DFT results

According to r2SCAN+rVV10, triclinic InTaF8 (P-1, #2) has a cell volume V of 1216 Å³ and a number of formula units Z of 8.
According to rigid-ion Morse (force field), Mg2ZnO3 (P-6m2) has a volume of the conventional unit cell (12 atoms) of 133.3 Å³.
According to r²SCAN, monoclinic Ge2BiSbTe5 (Cm, #8) has a unit cell volume (Z = 2) of 589.8 Å³.
At the GGA-PBEsol level, tetragonal Sb2S2Te (I4/mmm, #139) shows a cell volume V of 245.9 Å³ and a number of atoms in the cell of 10.
At the r2SCAN+rVV10 level, tetragonal RhNi4Cu4 (I4/mmm, #139) shows a unit cell volume (Z = 2) of 201.8 Å³.
At the r²SCAN level, hexagonal TiPdAl (P6_3/mmc, #194) shows a conventional cell volume (6 atoms) of 92.04 Å³.
According to rVV10, rhombohedral Sc2SiGeS6 (R3, #146) has a volume of the unit cell (hexagonal axes) of 656.3 Å³ and a number of atoms in the cell of 30.
According to r²SCAN, hexagonal ZnAu2Al (P6_3/mmc, #194) has a unit cell volume of 136.7 Å³, a number of formula units Z of 2 and a volume per atom of 17.09 Å³.